First-principles data

[HSE06] BaF4 (P2_1/m, monoclinic): electronic permittivity = 3.66, refractive index = 1.91, birefringence = 1.083, reflectance below the gap = 0.098, electronic polarisability = 7.88 Å³ per formula unit
[HSE06] HfSeS (P3m1, trigonal): computed least direct gap = 2.46 eV